compound, symmetry, case, functional, result
HfTi4In5, P4/mmm, -, r2SCAN, mean Bader charge (Hf) 0.75 e; mean Bader charge (Ti) 0.88 e; mean Bader charge (In) -0.85 e
CoTiSi, P6̄2m, under uniaxial strain of +1.2% in the [112̄0] direction, rSCAN, density of states within about 0.2 eV of the Fermi level 0.685 states/eV per atom
α-quartz SiO₂, -, vacancy–sulfur complex (v_Si–S_O), HSE06, metastable transition level above valence band (+2/+1) 4.97 eV; metastable transition level below conduction band (+2/+1) 2.81 eV; metastable transition level above valence band (+1/0) 2.70 eV; metastable transition level below conduction band (+1/0) 5.08 eV; metastable transition level above valence band (0/-1) 5.61 eV; metastable transition level below conduction band (0/-1) 2.18 eV
GaPd₁₂Fe₃, P4/mmm, -, r2SCAN, energy of formation -0.23 eV per atom
Ba2AgInTe5, Cmc21, -, HSE06, computed band gap 0.99 eV
rhombohedral Al₄C₃, -, -, r2SCAN, lattice thermal conductivity along a at 300 K by the Boltzmann equation in r2SCAN 28.53 W/(m K); lattice thermal conductivity along b at 300 K by the Boltzmann equation in r2SCAN 28.53 W/(m K); lattice thermal conductivity along c at 300 K by the Boltzmann equation in r2SCAN 28.27 W/(m K); free path beyond which half of the heat is carried at 300 K by the Boltzmann equation in r2SCAN 53.9 nm; mean lattice thermal conductivity with one isotope of each element at 300 K by the Boltzmann equation in r2SCAN 28.49 W/(m K); share of the heat-carrying phonons' scattering that is by four-phonon collisions at 300 K by the Boltzmann equation in r2SCAN 4.1 %
LaPd2Au2Zn, Cmmm, -, r2SCAN, bulk modulus 124 GPa
PaMn₄HgS₈, R3m, -, r2SCAN, energy of formation -1.09 eV per atom
ZnInAsTe, R3m, -, r²SCAN+rVV10, mean phonon frequency (Zn) 140 cm-1; mean phonon frequency (In) 120 cm-1; mean phonon frequency (As) 175 cm-1; mean phonon frequency (Te) 114 cm-1
MgP₂, C2/m, -, r²SCAN+rVV10, shear modulus 14 GPa; Young's modulus 37 GPa
Cd₅Zn₃Sr₂, P4̄m2, -, PBEsol, volume 23.5 Å³ per atom
Ti6C2O2N, C2/m, -, r2SCAN, nearest neighbours (Ti–N) 2.05 Å; nearest neighbours (Ti–C) 2.07 Å; nearest neighbours (Ti–O) 2.16 Å
βI-CoLi₂SiO₄, -, at a temperature of 600 K, r²SCAN+U, lattice thermal conductivity within one 100 nm grain (a) 3.3 W/(m K); lattice thermal conductivity within one 100 nm grain (b) 3.5 W/(m K); lattice thermal conductivity within one 100 nm grain (c) 4.2 W/(m K)
FeNb₃P₆O₂₄, R3, -, r²SCAN+U, shear modulus 41.7 GPa; Young's modulus 104 GPa; Poisson ratio 0.24; density 3.13 g/cm³; hydrostatic bulk modulus 63.4 GPa; universal anisotropy index 1.5
TiW4, I4/m, -, vdW-DF-cx, density of states within about 0.2 eV of the Fermi level 0.548 states/eV per atom
MgGeB2O6, C2/c, -, r2SCAN, isochoric specific heat at 298 K 0.672 J/(g K)